DFT results

tetragonal BaCu6Si2 [No. 123] by HSE06 hybrid DFT → calculated energy band gap 0.00 eV
rhombohedral Rb2PbRh3F12 [No. 166] by HSE06 hybrid DFT → calculated energy band gap 0.00 eV
rhombohedral AgCu2In4 [No. 166] by DFT (PBEsol) → calculated energy band gap 0.00 eV
Ca3Al2Se6 [R3] by B3PW91 → calculated energy band gap 2.97 eV
tetragonal CeCuNTe [No. 129] by HSE06 hybrid DFT → calculated energy band gap 0.81 eV
tetragonal AuGaI4 [No. 82], cell parameters taken from AgGaI4 by r2SCAN meta-GGA → calculated energy band gap 2.27 eV
tetragonal K2CuAuCl6 [No. 139], under biaxial strain of +1% in the (001) plane by TASK (remark: doubtful: the result may owe much to the strain of another method's geometry) → calculated energy band gap 0.56 eV
Rb5Au2OCl [Immm] by HSE06 hybrid DFT → calculated energy band gap 1.88 eV
GeSiTe3 [R3] by HSE06 hybrid DFT → calculated energy band gap 1.31 eV
hexagonal Ti3Ni3GeSi2 [No. 189], cell parameters taken from Ti3Pd3GeSi2 by MS2 → calculated energy band gap 0.00 eV
monoclinic Sn2HfGeN4 [No. 8] by DFT (PBEsol) → calculated energy band gap 1.17 eV
hexagonal Y3PdAg2In3 [No. 189] by r2SCAN meta-GGA → calculated energy band gap 0.00 eV
tetragonal VNbWRu3 [No. 99] by DFT (PBEsol) → calculated energy band gap 0.00 eV
monoclinic Na2Sc2TiSe6 [No. 12] by r2SCAN meta-GGA → calculated energy band gap 0.77 eV
LaAlSiS5 [P21/c] by r2SCAN+rVV10 → calculated energy band gap 2.59 eV
orthorhombic CdMg4S2Se3 [No. 44] by r2SCAN meta-GGA → calculated energy band gap 2.72 eV
orthorhombic NbWIrPt [No. 47] by r2SCAN meta-GGA → calculated energy band gap 0.00 eV
monoclinic Mg4BiSbN6 [No. 8] by LAK → calculated energy band gap 1.55 eV
KCeBr5 [C2/c] by HSE06 hybrid DFT → calculated energy band gap 2.24 eV
trigonal FePtF6 [No. 163], collinear AFM, moments changing sign from one (0001) plane to the next by DFT (PBEsol) → calculated energy band gap 0.00 eV
tetragonal BeOsSi(110) slab [No. 107], 10.5 Å thick film by HSE03 → calculated energy band gap 0.00 eV
monoclinic NdCF [No. 12] by HSE06 hybrid DFT (remark: 4f levels left out) → calculated energy band gap 0.00 eV
rhombohedral Ag16Ta15WO48 [No. 148] by r2SCAN meta-GGA → calculated energy band gap 0.00 eV
orthorhombic MnFe5GeGa [No. 38], uniaxial ε_[010] = +1.5%, ε⊥ = 0 by r2SCAN meta-GGA → calculated energy band gap 0.00 eV
orthorhombic Mg3ZnS4 [No. 31] by HSE06 hybrid DFT → calculated energy band gap 4.26 eV
triclinic Mn8O21 [No. 2] by HSE06 hybrid DFT → calculated energy band gap 1.49 eV
orthorhombic HfTi3O8 [No. 71], +0.8% axial strain in the [100] direction by HSE06 hybrid DFT → calculated energy band gap 3.55 eV
orthorhombic TiNb2TaC4 [No. 25] by HSE06 hybrid DFT → calculated energy band gap 0.00 eV
Cs2RbNbSe4 [P212121] by HSEsol → calculated energy band gap 2.89 eV
Sr2Cu2Al [R-3m] by r2SCAN+rVV10 → calculated energy band gap 0.00 eV
cubic Zr8Ir5Ag3Sn6Sb2 [No. 217] by HSEsol → calculated energy band gap 1.06 eV
cubic Hg3(BH4)2Te2 [No. 199] by r2SCAN+rVV10 → calculated energy band gap 2.57 eV